DFT results

rhombohedral C3Nb2Ta2 [R3m, no. 160] by PBEsol+DMFT → electronic heat capacity coefficient 5.726 mJ/(mol K²)
tetragonal HfPdZnZr [P4mm, no. 99] by r2SCAN → energy above the hull (EAH) 73 meV per atom, E_coh per atom 4.84 eV per atom, electronic density of states at the Fermi level N(E_F) 0.70 per eV per atom, unrenormalised electronic heat capacity coefficient 6.56 mJ/(mol K²), volumetric mass density 10.04 g/cm^3, E_form (SOC) -0.431 eV per atom
TlSe-type In0.5Ga0.5Se [I4/mcm, no. 140] by r²SCAN+rVV10 → energy above the hull (EAH) 38 meV per atom, E_coh per atom 3.40 eV per atom, electronic density of states at the Fermi level N(E_F) 0.07 per eV per atom, unrenormalised electronic heat capacity coefficient 0.32 mJ/(mol K²), volumetric mass density 5.67 g/cm^3
tetragonal ordered BeSe0.5S0.5 [P-4m2, no. 115] by harmonic phonons in HSE06 (as a correction to r²SCAN's) → vibrational contribution to the entropy at T = 298 K at the HSE06 level 35.8 J/(mol K), harmonic vibrational specific heat C_v at T = 298 K calculated with HSE06 37.6 J/(mol K), first phononic band gap edge ratio ω_top/ω_bottom from HSE06 (1 when there is no gap) 1.46, HSE06 highest zone-center phonon frequency without the non-analytical correction 643 cm⁻¹, wavenumber of the largest imaginary mode at the HSE06 level (written as negative, 0 if absent) 0 cm⁻¹, lowest zone-center optical phonon frequency (HSE06, imaginary shown as negative) 194 cm⁻¹
Ni3In7 with 2 of 6 Ni atoms replaced by Ag and 7 of 14 In atoms by Al by r2SCAN (remark: it fails the test of stability) → volume change on formation from the elements -2.87 %, enthalpy of formation from the elements -0.1628 eV/atom, reaction energy for formation from competing phases 0.1726 eV/atom
chalcopyrite TlCuS2 [I-42d] by r2SCAN → C_V at 50 K 35.2 J/(mol K), C_V at 100 K 62.0 J/(mol K), C_V at 200 K 86.0 J/(mol K), C_V at 298 K 93.2 J/(mol K), C_V at 600 K 98.0 J/(mol K), C_V at 1000 K 99.2 J/(mol K)
orthorhombic Ag7Ga2Zn3 [Fmmm, no. 69] by r2SCAN → energy above the hull (EAH) 50 meV per atom, E_coh per atom 2.50 eV per atom, electronic density of states at the Fermi level N(E_F) 0.28 per eV per atom, unrenormalised electronic heat capacity coefficient 7.9 mJ/(mol K²), volumetric mass density 9.28 g/cm^3
DyZn2 [Imma] by r2SCAN → C_V at 50 K 32.7 J/(mol K), C_V at 100 K 57.6 J/(mol K), C_V at 200 K 69.6 J/(mol K), C_V at 298 K 72.3 J/(mol K), C_V at 600 K 74.1 J/(mol K), C_V at 1000 K 74.7 J/(mol K)
AuSn4 with Pt on 1 of 4 Au sites and Sb on 4 of 16 Sn sites by r2SCAN (remark: it fails the test of stability) → volume change on formation from the elements -0.554 %, enthalpy of formation from the elements -0.112 eV/atom, reaction energy for formation from competing phases 0.059 eV/atom
cubic Al7Ni16Zr6 [Fm-3m, no. 225] by r2SCAN → energy above the hull (EAH) 0.0 meV per atom, E_coh per atom 5.23 eV per atom, electronic density of states at the Fermi level N(E_F) 0.71 per eV per atom, unrenormalised electronic heat capacity coefficient 48.1 mJ/(mol K²), volumetric mass density 7.11 g/cm^3
hexagonal N2SSbTi4 [P-6m2, no. 187] by r2SCAN → energy above the hull (EAH) 69 meV per atom, E_coh per atom 5.68 eV per atom, electronic density of states at the Fermi level N(E_F) 0.47 per eV per atom, unrenormalised electronic heat capacity coefficient 8.88 mJ/(mol K²), volumetric mass density 5.82 g/cm^3, E_form (SOC) -1.456 eV per atom
AlB2-type CrB2 [P6/mmm], +3% biaxial strain in the (0001) plane by PBEsol+DMFT → electronic heat capacity coefficient 9.408 mJ/(mol K²) [lab value: unstrained CrB2 (P6/mmm): Sommerfeld coefficient 13.59 mJ/(mol K²)]
tetragonal Pd2PtY [P4/mmm, no. 123] by r2SCAN → energy above the hull (EAH) 0.0 meV per atom, E_coh per atom 5.45 eV per atom, electronic density of states at the Fermi level N(E_F) 0.48 per eV per atom, unrenormalised electronic heat capacity coefficient 4.48 mJ/(mol K²), volumetric mass density 12.01 g/cm^3, E_form (SOC) -0.931 eV per atom
trigonal O6Sn2Zr [P-31m, no. 162] by r2SCAN → C_V at 50 K 18.9 J/(mol K), C_V at 100 K 60.3 J/(mol K), C_V at 200 K 130.5 J/(mol K), C_V at 298 K 169.2 J/(mol K), C_V at 600 K 207.9 J/(mol K), C_V at 1000 K 217.8 J/(mol K)
LiNi7 [Fm-3m], on the lattice of PtNi7 by PBEsol+DMFT → electronic heat capacity coefficient 134.56 mJ/(mol K²)
orthorhombic GaSb3Sc5 [Pnma, no. 62] by r2SCAN → energy above the hull (EAH) 0.0 meV per atom, E_coh per atom 4.38 eV per atom, electronic density of states at the Fermi level N(E_F) 0.74 per eV per atom, unrenormalised electronic heat capacity coefficient 15.75 mJ/(mol K²), volumetric mass density 5.31 g/cm^3, E_form (SOC) -0.978 eV per atom
orthorhombic BPtV [Cmcm, no. 63] by r2SCAN → energy above the hull (EAH) 38 meV per atom, E_coh per atom 6.18 eV per atom, electronic density of states at the Fermi level N(E_F) 0.58 per eV per atom, unrenormalised electronic heat capacity coefficient 4.08 mJ/(mol K²), volumetric mass density 12.7 g/cm^3, E_form (SOC) -0.661 eV per atom
tetragonal Ba2CoO6Sb [I4/mmm, no. 139] by r²SCAN+U → vibrational contribution to the entropy at 50 K 15 J/(mol K), vibrational contribution to the entropy at 100 K 61 J/(mol K), vibrational contribution to the entropy at 200 K 155 J/(mol K), vibrational contribution to the entropy at 298 K 231 J/(mol K), vibrational contribution to the entropy at 600 K 387 J/(mol K), vibrational contribution to the entropy at 1000 K 510 J/(mol K)
(100) tetragonal CaNb2O6Sr surface [I-42m, no. 121], slab thickness = 5.6 Å by PBEsol+DMFT → electronic heat capacity coefficient 28.18 mJ/(mol K²)
monoclinic AlN3Sc2 [P2/m, no. 10] by PBEsol → frequency of the lowest Γ-point optical mode (negative values denote imaginary frequencies) 138.6 cm⁻¹, mean linear thermal expansivity at 300 K 10.24 ppm/°C, Grüneisen coefficient at a temperature of 300 K 2.271, Cp (300 K) 113.88 J/(mol K), standard entropy at 298.15 K 92.58 J/(mol K)
LaWN3 [P4mm] by r2SCAN → energy above the hull (EAH) 18 meV per atom, E_coh per atom 6.45 eV per atom, electronic density of states at the Fermi level N(E_F) 0.06 per eV per atom, unrenormalised electronic heat capacity coefficient 0.70 mJ/(mol K²), volumetric mass density 9.01 g/cm^3, E_form (SOC) -1.191 eV per atom
tetragonal CoPt4 [I4/mmm, no. 139], (001) biaxial strain, ε = -1.6% by PBEsol+DMFT → electronic heat capacity coefficient 58.80 mJ/(mol K²)
tetragonal CoCuNi4 [P4/mmm, no. 123] by r2SCAN → energy above the hull (EAH) 37 meV per atom, E_coh per atom 4.51 eV per atom, electronic density of states at the Fermi level N(E_F) 1.18 per eV per atom, unrenormalised electronic heat capacity coefficient 16.62 mJ/(mol K²), volumetric mass density 9.28 g/cm^3
rock-salt LaTe [Fm-3m, no. 225] by PBEsol + spin-orbit coupling → superconducting energy gap 0.024 meV, London length λ_L 47 nm, SC coherence length (ξ) 4000 nm, renormalized Sommerfeld coefficient γ_0(1 + λ_ep) 4.8 mJ/(K² mol of formula units), sum of the spin-up and spin-down DOS at the Fermi energy 0.73 per eV per atom, ω_p 5.0 eV [lab value: Sommerfeld coefficient 5.24 mJ/(mol K²) (NaCl type, separated from specific heat at medium temperatures)]